{"compound": "trigonal Ga1 In1 Se1 Te1", "space_group": "P3m1, #156", "method": "vdW-DF3-opt1", "unit cell volume [Å³]": 237.5, "number of formula units Z": 2}
{"compound": "SrCaAg2", "space_group": "Fm-3m", "method": "optPBE-vdW", "cell volume V (16 atoms) [Å³]": 448.9, "volume per atom [Å³]": 28.06}
{"compound": "orthorhombic B1 F1 H5 N1", "space_group": "Cmc2_1, #36", "method": "r2SCAN+D3(BJ)", "remark": "doubtful: two programs disagree under rev-vdW-DF2", "unit cell volume (Z = 4) [Å³]": 248.2, "volume per atom [Å³]": 7.757}
{"compound": "ScGa2AsO6", "space_group": "P-3", "method": "r2SCAN+D4", "unit cell volume [Å³]": 237.6, "number of formula units Z": 2}